Q: What does DFT (r2SCAN) give for B2Os (#194)?
A: The bulk resistivity times mean free path along the axis where the product is largest is 19.8 ×10⁻¹⁶ Ω m².

Task: estimate the DFT (r2SCAN) result for Au5Sc (#12).
Answer: bulk resistivity times mean free path along the axis where the product is largest 15.4 ×10⁻¹⁶ Ω m²

Task: estimate the DFT (r2SCAN) result for AgGaIn2 (#38).
Answer: bulk resistivity times mean free path along the axis where the product is largest 11.1 ×10⁻¹⁶ Ω m²

Task: estimate the DFT (r2SCAN) result for Ag5AlGa (#63).
Answer: bulk resistivity times mean free path along the axis where the product is largest 22.4 ×10⁻¹⁶ Ω m²